{"compound": "P (phosphorus)", "space_group": "C2/m", "method": "BSE on r2SCAN", "phosphorus K-edge XANES linear dichroic signal [Mb]": 0.42, "energy of the first P K-edge peak below the conduction band minimum (BSE) [eV]": 0.7}